Q: What does r²SCAN+U give for Mo3Zn2O8 (P63mc, No. 186) (temperature: 300)?
A: The κL along c at 300 K (r2SCAN+U, phonon BTE) is 7.07 W m-1 K-1.